formula, symmetry, method, result
Br₆MgMnPb, "P3̄1c, trigonal", HSE06, sizes of the largest moments within atomic spheres (Mn) 4.55 μB
Ba₃F₂N₅Ta₂, "I4/mmm, tetragonal", HSE06, sizes of the largest moments within atomic spheres (N) 0.18 μB
CsF₆KW, "P3̄1c, trigonal", HSE06, sizes of the largest moments within atomic spheres (W) 0.96 μB
Bi₄Fe₄O₁₅SrTi, "Cm, monoclinic", HSE06, sizes of the largest moments within atomic spheres (Fe) 3.83 μB; sizes of the largest moments within atomic spheres (O) 0.21 μB
CaCoO₈Se₂, "R3̄, rhombohedral", HSE06, sizes of the largest moments within atomic spheres (Co) 2.66 μB
Sr2AgOsO6, P-1, HSE06, sizes of the largest moments within atomic spheres (Os) 0.83 μB
FeLi₄O₆Si, "C2, monoclinic", HSE06, sizes of the largest moments within atomic spheres (Fe) 1.84 μB
Br₆GeRbV, "P312, trigonal", HSE06, sizes of the largest moments within atomic spheres (V) 1.85 μB
F₈H₂K₂V, "P2₁/c, monoclinic", HSE06, sizes of the largest moments within atomic spheres (V) 0.77 μB
Ba₂Fe₄O₁₁Sr₂, "Cmmm, orthorhombic", HSE06, sizes of the largest moments within atomic spheres (Fe) 3.78 μB; sizes of the largest moments within atomic spheres (O) 0.15 μB
F₆Fe₂Na, "P4₂nm, tetragonal", HSE06, sizes of the largest moments within atomic spheres (Fe) 4.12 μB
F₁₉Fe₁₀O, "Amm2, orthorhombic", HSE06, sizes of the largest moments within atomic spheres (Fe) 3.98 μB; sizes of the largest moments within atomic spheres (O) 0.28 μB